Computed values

Task: estimate the PBEsol+DMFT result for Fe4Al3 in #139 (uniaxial ε_[001] = +4.5%, ε⊥ = 0).
Answer: electronic specific-heat coefficient γ 212.87 mJ/(mol K²)